Calculated properties

Task: estimate the r2SCAN + SOC result for CB electrons in La4Ge3 in I-43d, No. 220 (remark: The undoped crystal's own electrons and holes change the coefficient by 10 μV/K or more up to 10²⁰ per cm³ at 300 K, up to 10²⁰ at 600 K and up to 10²¹ at 900 K, and the second set's often at heavier doping and lower temperature too. Those values, of which some even have their sign reversed, hang on the overlap, and on giving electrons and holes the same relaxation time. r2SCAN can close a real gap. HSE06 gives these bands no gap).
Answer: absolute Seebeck coefficient S(T = 300 K) at doping level N = 1e+18 cm⁻³ -11 μV K⁻¹, absolute Seebeck coefficient S(T = 300 K) at doping level N = 1e+19 cm⁻³ -43 μV K⁻¹, absolute Seebeck coefficient S(T = 300 K) at doping level N = 1e+20 cm⁻³ -80 μV K⁻¹ and absolute Seebeck coefficient S(T = 300 K) at doping level N = 1e+21 cm⁻³ -78 μV K⁻¹

Task: estimate the HSE06 + SOC result for holes in the valence band of Cu2CdSnSe2S2 in C2, No. 5.
Answer: absolute Seebeck coefficient S(T = 300 K) at doping level N = 1e+18 cm⁻³ 518 μV K⁻¹, absolute Seebeck coefficient S(T = 300 K) at doping level N = 1e+19 cm⁻³ 326 μV K⁻¹, absolute Seebeck coefficient S(T = 300 K) at doping level N = 1e+20 cm⁻³ 164 μV K⁻¹ and absolute Seebeck coefficient S(T = 300 K) at doping level N = 1e+21 cm⁻³ 58 μV K⁻¹

Q: What does HSE06 + SOC give for CB electrons in K2CdP2O7 in C2/c, No. 15?
A: The absolute Seebeck coefficient S(T = 300 K) at doping level N = 1e+18 cm⁻³ is -407 μV K⁻¹, the absolute Seebeck coefficient S(T = 300 K) at doping level N = 1e+19 cm⁻³ is -216 μV K⁻¹ and the absolute Seebeck coefficient S(T = 300 K) at doping level N = 1e+20 cm⁻³ is -70 μV K⁻¹.

Task: estimate the r2SCAN + SOC result for holes in the valence band of BiGa2BO6 in C2/c, No. 15.
Answer: absolute Seebeck coefficient S(T = 300 K) at doping level N = 1e+18 cm⁻³ 658 μV K⁻¹, absolute Seebeck coefficient S(T = 300 K) at doping level N = 1e+19 cm⁻³ 460 μV K⁻¹, absolute Seebeck coefficient S(T = 300 K) at doping level N = 1e+20 cm⁻³ 265 μV K⁻¹ and absolute Seebeck coefficient S(T = 300 K) at doping level N = 1e+21 cm⁻³ 98 μV K⁻¹

Task: estimate the r2SCAN + SOC result for holes in the valence band of SiAs2Te4 in R-3m, No. 166 (remark: The undoped crystal's own electrons and holes change the coefficient by 10 μV/K or more up to 10²⁰ per cm³ at 300 K, up to 10²⁰ at 600 K and up to 10²¹ at 900 K, and the second set's often at heavier doping and lower temperature too. Those values, of which some even have their sign reversed, hang on the overlap, and on giving electrons and holes the same relaxation time. r2SCAN can close a real gap. HSE06 gives these bands a gap of 0.02 eV).
Answer: absolute Seebeck coefficient S(T = 300 K) at doping level N = 1e+20 cm⁻³ 92 μV K⁻¹ and absolute Seebeck coefficient S(T = 300 K) at doping level N = 1e+21 cm⁻³ 36 μV K⁻¹

Q: What does HSE06 + SOC give for CB electrons in MoTe2 in P-6m2, No. 187?
A: The absolute Seebeck coefficient S(T = 300 K) at doping level N = 1e+18 cm⁻³ is -608 μV K⁻¹, the absolute Seebeck coefficient S(T = 300 K) at doping level N = 1e+19 cm⁻³ is -410 μV K⁻¹, the absolute Seebeck coefficient S(T = 300 K) at doping level N = 1e+20 cm⁻³ is -220 μV K⁻¹ and the absolute Seebeck coefficient S(T = 300 K) at doping level N = 1e+21 cm⁻³ is -76 μV K⁻¹.

Q: What does HSE06 + SOC give for CB electrons in InAsS4 in I-4, No. 82?
A: The absolute Seebeck coefficient S(T = 300 K) at doping level N = 1e+18 cm⁻³ is -465 μV K⁻¹, the absolute Seebeck coefficient S(T = 300 K) at doping level N = 1e+19 cm⁻³ is -271 μV K⁻¹, the absolute Seebeck coefficient S(T = 300 K) at doping level N = 1e+20 cm⁻³ is -104 μV K⁻¹ and the absolute Seebeck coefficient S(T = 300 K) at doping level N = 1e+21 cm⁻³ is -32 μV K⁻¹.

Task: estimate the HSE06 + SOC result for holes in the valence band of V2O5 in P21/c, No. 14 (remark: The holes are so heavy that they may hop rather than move in bands, which the calculation assumes).
Answer: absolute Seebeck coefficient S(T = 300 K) at doping level N = 1e+18 cm⁻³ 774 μV K⁻¹, absolute Seebeck coefficient S(T = 300 K) at doping level N = 1e+19 cm⁻³ 576 μV K⁻¹, absolute Seebeck coefficient S(T = 300 K) at doping level N = 1e+20 cm⁻³ 378 μV K⁻¹ and absolute Seebeck coefficient S(T = 300 K) at doping level N = 1e+21 cm⁻³ 187 μV K⁻¹

Task: estimate the r2SCAN + SOC result for holes in CaGaGe in P63/mmc (remark: The undoped crystal's own electrons and holes change the coefficient by 10 μV/K or more up to 10²¹ per cm³ at 300 K, up to 10²¹ at 600 K and up to 10²¹ at 900 K, and the second set's often at heavier doping and lower temperature too. Those values, of which some even have their sign reversed, hang on the overlap, and on giving electrons and holes the same relaxation time. r2SCAN can close a real gap. HSE06 gives these bands no gap).
Answer: absolute Seebeck coefficient S(T = 300 K) at doping level N = 1e+21 cm⁻³ -12 μV K⁻¹

Task: estimate the HSE06 + SOC result for holes in the valence band of Sr2PtO3 in Immm, No. 71.
Answer: absolute Seebeck coefficient S(T = 300 K) at doping level N = 1e+18 cm⁻³ 716 μV K⁻¹, absolute Seebeck coefficient S(T = 300 K) at doping level N = 1e+19 cm⁻³ 518 μV K⁻¹, absolute Seebeck coefficient S(T = 300 K) at doping level N = 1e+20 cm⁻³ 321 μV K⁻¹ and absolute Seebeck coefficient S(T = 300 K) at doping level N = 1e+21 cm⁻³ 132 μV K⁻¹

Task: estimate the HSE06 + SOC result for CB electrons in Bi4SnTe7 in P-3m1, No. 164.
Answer: absolute Seebeck coefficient S(T = 300 K) at doping level N = 1e+18 cm⁻³ 34 μV K⁻¹, absolute Seebeck coefficient S(T = 300 K) at doping level N = 1e+19 cm⁻³ -114 μV K⁻¹ and absolute Seebeck coefficient S(T = 300 K) at doping level N = 1e+20 cm⁻³ -56 μV K⁻¹

Task: estimate the r2SCAN + SOC result for holes in the valence band of ordered In0.5Al0.5P in I-42d, No. 122.
Answer: absolute Seebeck coefficient S(T = 300 K) at doping level N = 1e+18 cm⁻³ 548 μV K⁻¹, absolute Seebeck coefficient S(T = 300 K) at doping level N = 1e+19 cm⁻³ 354 μV K⁻¹, absolute Seebeck coefficient S(T = 300 K) at doping level N = 1e+20 cm⁻³ 180 μV K⁻¹ and absolute Seebeck coefficient S(T = 300 K) at doping level N = 1e+21 cm⁻³ 59 μV K⁻¹

Task: estimate the r2SCAN + SOC result for electrons in CoTaTe2 in P3m1 (remark: The undoped crystal's own electrons and holes change the coefficient by 10 μV/K or more up to 10¹⁹ per cm³ at 600 K and up to 10²⁰ at 900 K, and the second set's often at heavier doping and lower temperature too. Those values, of which some even have their sign reversed, hang on the gap, and on giving electrons and holes the same relaxation time. r2SCAN usually makes a gap too narrow. HSE06 gives these bands a gap of 0.70 eV).
Answer: absolute Seebeck coefficient S(T = 300 K) at doping level N = 1e+18 cm⁻³ -605 μV K⁻¹, absolute Seebeck coefficient S(T = 300 K) at doping level N = 1e+19 cm⁻³ -410 μV K⁻¹, absolute Seebeck coefficient S(T = 300 K) at doping level N = 1e+20 cm⁻³ -227 μV K⁻¹ and absolute Seebeck coefficient S(T = 300 K) at doping level N = 1e+21 cm⁻³ -116 μV K⁻¹

Task: estimate the HSE06 + SOC result for holes in the valence band of pyrochlore Pt2In2O7.
Answer: absolute Seebeck coefficient S(T = 300 K) at doping level N = 1e+18 cm⁻³ 583 μV K⁻¹, absolute Seebeck coefficient S(T = 300 K) at doping level N = 1e+19 cm⁻³ 386 μV K⁻¹, absolute Seebeck coefficient S(T = 300 K) at doping level N = 1e+20 cm⁻³ 200 μV K⁻¹ and absolute Seebeck coefficient S(T = 300 K) at doping level N = 1e+21 cm⁻³ 74 μV K⁻¹

Q: What does r2SCAN + SOC give for CB electrons in Sn(NH2)2F2 in C2/m, No. 12?
A: The absolute Seebeck coefficient S(T = 300 K) at doping level N = 1e+18 cm⁻³ is -385 μV K⁻¹, the absolute Seebeck coefficient S(T = 300 K) at doping level N = 1e+19 cm⁻³ is -196 μV K⁻¹ and the absolute Seebeck coefficient S(T = 300 K) at doping level N = 1e+20 cm⁻³ is -60 μV K⁻¹.

Task: estimate the HSE06 + SOC result for CB electrons in ZrSnS3 in Pnma, No. 62.
Answer: absolute Seebeck coefficient S(T = 300 K) at doping level N = 1e+18 cm⁻³ -586 μV K⁻¹, absolute Seebeck coefficient S(T = 300 K) at doping level N = 1e+19 cm⁻³ -388 μV K⁻¹, absolute Seebeck coefficient S(T = 300 K) at doping level N = 1e+20 cm⁻³ -196 μV K⁻¹ and absolute Seebeck coefficient S(T = 300 K) at doping level N = 1e+21 cm⁻³ -40 μV K⁻¹

Task: estimate the r2SCAN + SOC result for holes in the valence band of AgHg2BSe4 in I-4, No. 82 (remark: The undoped crystal's own electrons and holes change the coefficient by 10 μV/K or more up to 10¹⁸ per cm³ at 300 K, up to 10¹⁹ at 600 K and up to 10²⁰ at 900 K, and the second set's often at heavier doping and lower temperature too. Those values, of which some even have their sign reversed, hang on the gap, and on giving electrons and holes the same relaxation time. r2SCAN usually makes a gap too narrow. HSE06 gives these bands a gap of 0.59 eV).
Answer: absolute Seebeck coefficient S(T = 300 K) at doping level N = 1e+18 cm⁻³ 106 μV K⁻¹, absolute Seebeck coefficient S(T = 300 K) at doping level N = 1e+19 cm⁻³ 249 μV K⁻¹, absolute Seebeck coefficient S(T = 300 K) at doping level N = 1e+20 cm⁻³ 152 μV K⁻¹ and absolute Seebeck coefficient S(T = 300 K) at doping level N = 1e+21 cm⁻³ 83 μV K⁻¹

Q: What does r2SCAN + SOC give for CB electrons in ordered Cd0.8Zn0.2O in R3m, No. 160 (remark: The undoped crystal's own electrons and holes change the coefficient by 10 μV/K or more up to 10¹⁸ per cm³ at 300 K, up to 10¹⁹ at 600 K and up to 10¹⁹ at 900 K, and the second set's often at heavier doping and lower temperature too. Those values hang on the gap, and on giving electrons and holes the same relaxation time. r2SCAN usually makes a gap too narrow)?
A: The absolute Seebeck coefficient S(T = 300 K) at doping level N = 1e+18 cm⁻³ is -145 μV K⁻¹, the absolute Seebeck coefficient S(T = 300 K) at doping level N = 1e+19 cm⁻³ is -62 μV K⁻¹ and the absolute Seebeck coefficient S(T = 300 K) at doping level N = 1e+20 cm⁻³ is -26 μV K⁻¹.

Task: estimate the HSE06 hybrid DFT result for holes in the valence band of Sm2O2Se in P-3m1, No. 164.
Answer: absolute Seebeck coefficient S(T = 300 K) at doping level N = 1e+18 cm⁻³ 571 μV K⁻¹, absolute Seebeck coefficient S(T = 300 K) at doping level N = 1e+19 cm⁻³ 373 μV K⁻¹, absolute Seebeck coefficient S(T = 300 K) at doping level N = 1e+20 cm⁻³ 186 μV K⁻¹ and absolute Seebeck coefficient S(T = 300 K) at doping level N = 1e+21 cm⁻³ 48 μV K⁻¹

Task: estimate the HSE06 + SOC result for CB electrons in Cu2HgSnS4 in Pmn21, No. 31.
Answer: absolute Seebeck coefficient S(T = 300 K) at doping level N = 1e+18 cm⁻³ -222 μV K⁻¹, absolute Seebeck coefficient S(T = 300 K) at doping level N = 1e+19 cm⁻³ -79 μV K⁻¹ and absolute Seebeck coefficient S(T = 300 K) at doping level N = 1e+20 cm⁻³ -24 μV K⁻¹

Q: What does r2SCAN + SOC give for holes in the valence band of CaAgInF6 in P42nm, No. 102 (remark: The holes are so heavy that they may hop rather than move in bands, which the calculation assumes)?
A: The absolute Seebeck coefficient S(T = 300 K) at doping level N = 1e+18 cm⁻³ is 811 μV K⁻¹, the absolute Seebeck coefficient S(T = 300 K) at doping level N = 1e+19 cm⁻³ is 612 μV K⁻¹, the absolute Seebeck coefficient S(T = 300 K) at doping level N = 1e+20 cm⁻³ is 413 μV K⁻¹ and the absolute Seebeck coefficient S(T = 300 K) at doping level N = 1e+21 cm⁻³ is 210 μV K⁻¹.

Q: What does r2SCAN + SOC give for CB electrons in SrLa4Al4TiO15 in Cmmm, No. 65?
A: The absolute Seebeck coefficient S(T = 300 K) at doping level N = 1e+18 cm⁻³ is -678 μV K⁻¹, the absolute Seebeck coefficient S(T = 300 K) at doping level N = 1e+19 cm⁻³ is -480 μV K⁻¹, the absolute Seebeck coefficient S(T = 300 K) at doping level N = 1e+20 cm⁻³ is -283 μV K⁻¹ and the absolute Seebeck coefficient S(T = 300 K) at doping level N = 1e+21 cm⁻³ is -98 μV K⁻¹.

Task: estimate the r2SCAN + SOC result for holes in the valence band of ordered Ga0.5Al0.5F3 in R-3, No. 148 (remark: The holes are so heavy that they may hop rather than move in bands, which the calculation assumes).
Answer: absolute Seebeck coefficient S(T = 300 K) at doping level N = 1e+18 cm⁻³ 834 μV K⁻¹, absolute Seebeck coefficient S(T = 300 K) at doping level N = 1e+19 cm⁻³ 636 μV K⁻¹, absolute Seebeck coefficient S(T = 300 K) at doping level N = 1e+20 cm⁻³ 438 μV K⁻¹ and absolute Seebeck coefficient S(T = 300 K) at doping level N = 1e+21 cm⁻³ 245 μV K⁻¹

Q: What does r2SCAN + SOC give for CB electrons in Y2ZnTiO6 in P21/c, No. 14?
A: The absolute Seebeck coefficient S(T = 300 K) at doping level N = 1e+18 cm⁻³ is -582 μV K⁻¹, the absolute Seebeck coefficient S(T = 300 K) at doping level N = 1e+19 cm⁻³ is -386 μV K⁻¹, the absolute Seebeck coefficient S(T = 300 K) at doping level N = 1e+20 cm⁻³ is -200 μV K⁻¹ and the absolute Seebeck coefficient S(T = 300 K) at doping level N = 1e+21 cm⁻³ is -78 μV K⁻¹.

Task: estimate the r2SCAN + SOC result for holes in the valence band of Pt2GeO6 in C2/m, No. 12.
Answer: absolute Seebeck coefficient S(T = 300 K) at doping level N = 1e+18 cm⁻³ 696 μV K⁻¹, absolute Seebeck coefficient S(T = 300 K) at doping level N = 1e+19 cm⁻³ 497 μV K⁻¹, absolute Seebeck coefficient S(T = 300 K) at doping level N = 1e+20 cm⁻³ 301 μV K⁻¹ and absolute Seebeck coefficient S(T = 300 K) at doping level N = 1e+21 cm⁻³ 124 μV K⁻¹

Q: What does r2SCAN + SOC give for CB electrons in Pb2HgO2Cl2 in C2/m, No. 12?
A: The absolute Seebeck coefficient S(T = 300 K) at doping level N = 1e+18 cm⁻³ is -480 μV K⁻¹, the absolute Seebeck coefficient S(T = 300 K) at doping level N = 1e+19 cm⁻³ is -291 μV K⁻¹, the absolute Seebeck coefficient S(T = 300 K) at doping level N = 1e+20 cm⁻³ is -141 μV K⁻¹ and the absolute Seebeck coefficient S(T = 300 K) at doping level N = 1e+21 cm⁻³ is -44 μV K⁻¹.

Q: What does r2SCAN + SOC give for holes in the valence band of RbK2PdF5 in P4/mbm, No. 127 (remark: The holes are so heavy that they may hop rather than move in bands, which the calculation assumes)?
A: The absolute Seebeck coefficient S(T = 300 K) at doping level N = 1e+18 cm⁻³ is 815 μV K⁻¹, the absolute Seebeck coefficient S(T = 300 K) at doping level N = 1e+19 cm⁻³ is 616 μV K⁻¹, the absolute Seebeck coefficient S(T = 300 K) at doping level N = 1e+20 cm⁻³ is 418 μV K⁻¹ and the absolute Seebeck coefficient S(T = 300 K) at doping level N = 1e+21 cm⁻³ is 214 μV K⁻¹.

Q: What does r2SCAN + SOC give for CB electrons in Bi3Mg2Sb3O14 in R-3m, No. 166?
A: The absolute Seebeck coefficient S(T = 300 K) at doping level N = 1e+18 cm⁻³ is -485 μV K⁻¹, the absolute Seebeck coefficient S(T = 300 K) at doping level N = 1e+19 cm⁻³ is -290 μV K⁻¹, the absolute Seebeck coefficient S(T = 300 K) at doping level N = 1e+20 cm⁻³ is -123 μV K⁻¹ and the absolute Seebeck coefficient S(T = 300 K) at doping level N = 1e+21 cm⁻³ is -68 μV K⁻¹.

Q: What does HSE06 + SOC give for CB electrons in CaSeO4 in Cmce, No. 64?
A: The absolute Seebeck coefficient S(T = 300 K) at doping level N = 1e+18 cm⁻³ is -414 μV K⁻¹, the absolute Seebeck coefficient S(T = 300 K) at doping level N = 1e+19 cm⁻³ is -222 μV K⁻¹ and the absolute Seebeck coefficient S(T = 300 K) at doping level N = 1e+20 cm⁻³ is -74 μV K⁻¹.

Q: What does r2SCAN + SOC give for holes in the valence band of Ge3Te2Se in C2/m, No. 12 (remark: The undoped crystal's own electrons and holes change the coefficient by 10 μV/K or more up to 10¹⁸ per cm³ at 300 K, up to 10¹⁹ at 600 K and up to 10²⁰ at 900 K, and the second set's often at heavier doping and lower temperature too. Those values hang on the gap, and on giving electrons and holes the same relaxation time. r2SCAN usually makes a gap too narrow. HSE06 gives these bands a gap of 0.31 eV)?
A: The absolute Seebeck coefficient S(T = 300 K) at doping level N = 1e+18 cm⁻³ is 171 μV K⁻¹, the absolute Seebeck coefficient S(T = 300 K) at doping level N = 1e+19 cm⁻³ is 78 μV K⁻¹, the absolute Seebeck coefficient S(T = 300 K) at doping level N = 1e+20 cm⁻³ is 89 μV K⁻¹ and the absolute Seebeck coefficient S(T = 300 K) at doping level N = 1e+21 cm⁻³ is 33 μV K⁻¹.

Q: What does r2SCAN + SOC give for holes in GeSe2 in Ibam (remark: The undoped crystal's own electrons and holes change the coefficient by 10 μV/K or more up to 10¹⁸ per cm³ at 900 K, and the second set's often at heavier doping and lower temperature too. Those values hang on the gap, and on giving electrons and holes the same relaxation time. r2SCAN usually makes a gap too narrow. HSE06 gives these bands a gap of 1.71 eV)?
A: The absolute Seebeck coefficient S(T = 300 K) at doping level N = 1e+18 cm⁻³ is 557 μV K⁻¹, the absolute Seebeck coefficient S(T = 300 K) at doping level N = 1e+19 cm⁻³ is 366 μV K⁻¹, the absolute Seebeck coefficient S(T = 300 K) at doping level N = 1e+20 cm⁻³ is 207 μV K⁻¹ and the absolute Seebeck coefficient S(T = 300 K) at doping level N = 1e+21 cm⁻³ is 93 μV K⁻¹.

Task: estimate the HSE06 + SOC result for electrons in Sr2Sc2O5 in P4/mmm.
Answer: absolute Seebeck coefficient S(T = 300 K) at doping level N = 1e+18 cm⁻³ -459 μV K⁻¹, absolute Seebeck coefficient S(T = 300 K) at doping level N = 1e+19 cm⁻³ -265 μV K⁻¹, absolute Seebeck coefficient S(T = 300 K) at doping level N = 1e+20 cm⁻³ -100 μV K⁻¹ and absolute Seebeck coefficient S(T = 300 K) at doping level N = 1e+21 cm⁻³ -24 μV K⁻¹